| compound | space group | method | remark | result |
|---|---|---|---|---|
| matlockite-type PbIF | - | r2SCAN+rVV10 | - | cell volume 157.8 Å³; number of atoms in the cell 6 |
| LiOH | P4/nmm | r2SCAN+rVV10 | - | cell volume 51.00 Å³; number of formula units Z 2 |
| CsCl-type CaCd | - | r2SCAN | - | cell volume (2 atoms) 55.64 Å³ |
| Rb2CdSnCl6 | R-3, #148 | PBEsol | - | cell volume (hexagonal axes, Z = 3) 883.9 Å³ |
| Fe2PtB3 | Cmcm, #63 | PBE | not the ground state | cell volume 214.3 Å³; number of formula units Z 4 |
| DyFeO3 orthoferrite | - | r2SCAN+D4 | - | cell volume (Z = 4) 221.8 Å³; volume per atom 11.09 Å³ |
| Ni2Pt4Cu5 | P2/m, #10 | r2SCAN | - | cell volume (11 atoms) 143.6 Å³ |
| inverse spinel MgGa2O4 | Imma, #74 | PBEsol | - | cell volume (Z = 4) 284.6 Å³; volume per atom 10.17 Å³ |